With DFT-r2SCAN, we obtain for TaVMn2 in Pmma, #51 a unit cell volume of 108.0 Å³, a number of formula units Z of 2 and a volume per atom of 13.50 Å³. Calculations on HfTaAl4 in F-43m, #216 with DFT-r2SCAN yield a unit cell volume of 391.0 Å³, a number of atoms in the cell of 24 and a volume per atom of 16.29 Å³. Calculations on Al5NP2As2 in R3m, #160 with DFT-PBE yield a unit cell volume (hexagonal axes, Z = 3) of 591.4 Å³. Calculations on V2TiC3 in P-3m1, #164 with PET-MAD-S 1.6 (machine-learned potential) yield a unit cell volume (Z = 1) of 56.05 Å³ and a volume per atom of 9.341 Å³. With DFT-r2SCAN, we obtain for Pt4Ag5 in Cm, #8 a unit cell volume (Z = 2) of 292.1 Å³. Calculations on PdPtBi2 in P-3m1 with r²SCAN+rVV10 yield a unit cell volume (Z = 1) of 89.92 Å³. Calculations on BiSbIn2O6 in Pmn21 with HSE12 yield a unit cell volume of 269.0 Å³ and a number of formula units Z of 2. With MACE-MPA-0 (machine-learned potential), we obtain for Ga2Al in P4/mmm a unit cell volume of 55.07 Å³ and a number of formula units Z of 1. Calculations on ordered Ga0.75Al0.25P in P-4m2, #115 with WC yield a unit cell volume (8 atoms) of 164.6 Å³. Calculations on wurtzite InAs in P63mc with DFT-r2SCAN yield a unit cell volume (4 atoms) of 114.0 Å³. Calculations on LaGaBr in P-3m1, #164 with r²SCAN+rVV10 yield a unit cell volume of 175.1 Å³ and a number of formula units Z of 2. With r²SCAN+U, we obtain for Sr2CrRuO6 in R-3, #148 a unit cell volume (hexagonal axes, Z = 3) of 353.1 Å³. With DFT-r2SCAN, we obtain for Li5H4F in R-3m, #166 a unit cell volume (hexagonal axes, Z = 3) of 240.9 Å³. With DFT-HSE06, we obtain for Ti3SnN in Cmcm, #63 a unit cell volume (Z = 4) of 294.9 Å³. Calculations on Ta3Mo5 in Pmmm, #47 with EAM (force field) yield a unit cell volume of 131.0 Å³, a number of formula units Z of 1 and a volume per atom of 16.37 Å³. With DFT-r2SCAN, we obtain for HfPd9Si2 in P4/mmm, #123 a unit cell volume (12 atoms) of 176.7 Å³ and a volume per atom of 14.73 Å³. Calculations on Cr3TiO4 in Cmmm, #65 with r²SCAN+U yield a unit cell volume of 194.2 Å³ and a number of formula units Z of 2. With SevenNet-l3i5 (machine-learned potential), we obtain for NbRu3O8 in C2/m, #12 a unit cell volume of 268.7 Å³, a number of formula units Z of 2 and a volume per atom of 11.20 Å³. Calculations on NiAl2S4 in C2/m with DFT (LDA) yield a unit cell volume of 218.0 Å³ and a number of atoms in the cell of 14. With EAM (force field), we obtain for AlW3 in Immm, #71 a unit cell volume (8 atoms) of 132.0 Å³ and a volume per atom of 16.51 Å³. Calculations on MgZnCdO3 in Cm with DFT-PBE yield a unit cell volume of 334.2 Å³ and a number of formula units Z of 4. With AM05, we obtain for K6CSe in P-6m2 a unit cell volume of 278.0 Å³ and a number of formula units Z of 1. Calculations on ZrTa2N in P4/nmm, #129 with MS-B86bl yield a unit cell volume of 122.3 Å³, a number of formula units Z of 2 and a volume per atom of 15.29 Å³. Calculations on Ge3Si3N8 in P-6, #174 with PET-OMAD-S+D3(BJ) (machine-learned potential) yield a unit cell volume of 157.2 Å³ and a number of formula units Z of 1. With revPBE+D3, we obtain for monoclinic gallium telluride a unit cell volume of 691.9 Å³, a number of formula units Z of 12 and a volume per atom of 28.83 Å³. Calculations on PtAg3 in Pm-3m, #221 with DFT-r2SCAN yield a unit cell volume of 66.65 Å³ and a number of atoms in the cell of 4. Calculations on MgN2I2 in C2/m, #12 with r²SCAN+rVV10 yield a unit cell volume of 299.0 Å³ and a number of atoms in the cell of 10. With DFT-r2SCAN, we obtain for Al2TaNbO8 in C2, #5 a unit cell volume of 226.7 Å³ and a number of formula units Z of 2. With HISS, we obtain for LuMg5Pd3Zn3 in Imm2 a unit cell volume (24 atoms) of 421.3 Å³. With r²SCAN+rVV10, we obtain for NbI3 (niobium triiodide) in C2/m, #12 a unit cell volume (16 atoms) of 587.2 Å³ and a volume per atom of 36.70 Å³. With revPBE, we obtain for Cu2TlS2 in I4/mmm a unit cell volume of 209.9 Å³ and a number of atoms in the cell of 10. Calculations on Ge4SnSiN8 in Pm with PET-MAD-S 1.6+D3(BJ) (machine-learned potential) yield a unit cell volume of 174.6 Å³, a number of formula units Z of 1 and a volume per atom of 12.47 Å³.